DFT results

* Ag4Al3GaSe8 (P1): HSE06 conventional cell volume 399.5 Å³, number of formula units Z 1